## ZrTiO₄ (P1, No. 1)
r2SCAN results
elastic stiffness constant C24: -2.7 GPa
elastic stiffness constant C25: -15.7 GPa
elastic stiffness constant C26: 19.1 GPa
elastic stiffness constant C34: 18.9 GPa
elastic stiffness constant C35: -1.4 GPa
elastic stiffness constant C36: 9.6 GPa

## Zr₂TiNi₄As₄ (Pm, No. 6)
r2SCAN results
elastic stiffness constant C11: 213 GPa
elastic stiffness constant C12: 99.1 GPa
elastic stiffness constant C13: 99.9 GPa
elastic stiffness constant C22: 230 GPa
elastic stiffness constant C23: 109 GPa
elastic stiffness constant C33: 255 GPa

## ScCo₆Ge₆ (P-62m, No. 189)
r2SCAN results
elastic stiffness constant C11: 306 GPa
elastic stiffness constant C12: 93.5 GPa
elastic stiffness constant C13: 82.2 GPa
elastic stiffness constant C33: 444 GPa
elastic stiffness constant C44: 89.6 GPa

## LaInF₆ (Fm-3m, No. 225)
r2SCAN results
elastic stiffness constant C11: 191 GPa
elastic stiffness constant C12: 17.9 GPa
elastic stiffness constant C44: 8.0 GPa

## Sc₄ZrRh (C2/m, No. 12)
r2SCAN results
elastic stiffness constant C46: -5.9 GPa

## orthorhombic LaScO₃ (Pnma, No. 62)
r2SCAN results
elastic stiffness constant C11: 259 GPa
elastic stiffness constant C12: 105 GPa
elastic stiffness constant C13: 122 GPa
elastic stiffness constant C22: 269 GPa
elastic stiffness constant C23: 116 GPa
elastic stiffness constant C33: 294 GPa

## Ba₃CaTe₂O₉ (P-3m1, No. 164)
r2SCAN results
elastic stiffness constant C11: 204 GPa
elastic stiffness constant C12: 72.7 GPa
elastic stiffness constant C13: 74.1 GPa
elastic stiffness constant C33: 193 GPa
elastic stiffness constant C44: 73.9 GPa
elastic stiffness constant C14: -8.9 GPa

## RhPS (P2₁3, No. 198)
r2SCAN results
elastic stiffness constant C11: 386 GPa
elastic stiffness constant C12: 67.3 GPa
elastic stiffness constant C44: 93.6 GPa